Calculated properties

Q: What does r2SCAN meta-GGA give for monoclinic HfPd (P21/m, no. 11)?
A: The unit cell volume is 73.92 Å³, the number of atoms in the cell is 4 and the volume per atom is 18.48 Å³.

Q: What does optPBE-vdW give for tetragonal SrCaSi (P4/nmm, no. 129)?
A: The unit cell volume is 187.5 Å³, the number of atoms in the cell is 6 and the volume per atom is 31.26 Å³.

Task: estimate the HISS result for monoclinic NbV2Al3 (C2/m, no. 12).
Answer: unit cell volume (12 atoms) 177.9 Å³

Task: estimate the r2SCAN+rVV10 result for rhombohedral TlCeS2 (R-3m, no. 166).
Answer: unit cell volume (hexagonal axes) 337.6 Å³, number of atoms in the cell 12 and volume per atom 28.13 Å³

Task: estimate the DFT (PBEsol) result for rhombohedral LaYCu2O6 (R32, no. 155).
Answer: unit cell volume (hexagonal axes) 327.8 Å³, number of atoms in the cell 30 and volume per atom 10.93 Å³

Task: estimate the r2SCAN meta-GGA result for orthorhombic Ag2Se.
Answer: unit cell volume 241.2 Å³, number of atoms in the cell 12 and volume per atom 20.10 Å³

Task: estimate the MACE-MPA-0 (machine-learned potential) result for pyrochlore Lu2Ru2O7.
Answer: unit cell volume 1038 Å³ and number of atoms in the cell 88

Task: estimate the DFT (PBEsol) result for cubic Nb4CN3 (Pm-3m, no. 221).
Answer: unit cell volume (8 atoms) 84.93 Å³

Q: What does r2SCAN meta-GGA give for monoclinic NbGeSiO6 (P2, no. 3)?
A: The unit cell volume (Z = 1) is 154.0 Å³.

Q: What does r2SCAN meta-GGA give for HfNi3 (P63/mmc)?
A: The unit cell volume is 201.2 Å³, the number of atoms in the cell is 16 and the volume per atom is 12.58 Å³.

Q: What does PET-MAD-S 1.6 (machine-learned potential) give for Ag3Cu3Sn2 (R3m)?
A: The unit cell volume (hexagonal axes, Z = 3) is 396.0 Å³ and the volume per atom is 16.50 Å³.

Q: What does r2SCAN meta-GGA give for orthorhombic LaScO3 (Pnma, no. 62)?
A: The unit cell volume is 266.5 Å³ and the number of atoms in the cell is 20.

Task: estimate the r2SCAN meta-GGA result for monoclinic La3BiO6 (P21/c, no. 14).
Answer: unit cell volume 839.6 Å³ and number of atoms in the cell 40

Q: What does r2SCAN meta-GGA give for monoclinic Sc4Ti2Si3N3 (C2/c, no. 15)?
A: The unit cell volume (48 atoms) is 676.8 Å³.

Task: estimate the DFT (PBE) result for alpha-AlF3 (remark: doubtful).
Answer: unit cell volume (hexagonal axes, Z = 6) 278.5 Å³ and volume per atom 11.60 Å³

Task: estimate the DFT (PBEsol) result for tetragonal Ga4P3Bi (I-42m, no. 121).
Answer: unit cell volume (Z = 2) 359.2 Å³

Q: What does DFT (PBEsol) give for hexagonal Sr2Zn2GeSn (P-6m2, no. 187)?
A: The unit cell volume is 153.3 Å³ and the number of atoms in the cell is 6.

Q: What does r2SCAN+U give for triclinic FeAlSi4O11 (P1, no. 1)?
A: The unit cell volume (Z = 1) is 230.4 Å³.

Q: What does DFT (PBE) give for trigonal Ge7Si (P3m1, no. 156)?
A: The unit cell volume is 186.8 Å³ and the number of formula units Z is 1.

Task: estimate the r2SCAN meta-GGA result for double perovskite Ba2NiWO6.
Answer: unit cell volume 525.6 Å³ and number of formula units Z 4

Task: estimate the r2SCAN meta-GGA result for rhombohedral Ca2HfSnO6 (R3, no. 146).
Answer: unit cell volume (hexagonal axes) 403.5 Å³, number of formula units Z 3 and volume per atom 13.45 Å³

Task: estimate the LAK result for rock-salt LaO.
Answer: unit cell volume 142.2 Å³ and number of atoms in the cell 8

Task: estimate the revPBE result for PdSeO4 (C2/c).
Answer: unit cell volume (Z = 4) 404.6 Å³

Q: What does DFT (PBE) give for AlInBPAs2 (C2221)?
A: The unit cell volume (24 atoms) is 501.2 Å³.

Q: What does r2SCAN meta-GGA give for orthorhombic Ta3VNb2Ru2 (Fmmm, no. 69)?
A: The unit cell volume is 516.2 Å³, the number of formula units Z is 4 and the volume per atom is 16.13 Å³.

Task: estimate the r2SCAN meta-GGA result for rhombohedral Co2As3S3 (R3, no. 146).
Answer: unit cell volume (hexagonal axes, Z = 6) 794.4 Å³ and volume per atom 16.55 Å³

Q: What does rev-vdW-DF2 give for FeB-type YPt?
A: The unit cell volume is 174.9 Å³ and the number of atoms in the cell is 8.

Task: estimate the r2SCAN meta-GGA result for orthorhombic CaTi4N6 (Cmcm, no. 63).
Answer: unit cell volume 466.4 Å³ and number of atoms in the cell 44

Task: estimate the r2SCAN meta-GGA result for rhombohedral ScZnAlO4 (R3m, no. 160).
Answer: unit cell volume (hexagonal axes, Z = 3) 226.5 Å³ and volume per atom 10.78 Å³

Q: What does DFT (PBEsol) give for monoclinic Hf4Mo (C2/m, no. 12)?
A: The unit cell volume is 200.9 Å³ and the number of formula units Z is 2.

Q: What does r2SCAN meta-GGA give for hexagonal ScAgSi (P-6m2, no. 187)?
A: The unit cell volume is 52.44 Å³, the number of atoms in the cell is 3 and the volume per atom is 17.48 Å³.

Q: What does DFT (PBEsol) give for rhombohedral Ca2InIO6 (R3, no. 146)?
A: The unit cell volume (hexagonal axes, Z = 3) is 456.0 Å³ and the volume per atom is 15.20 Å³.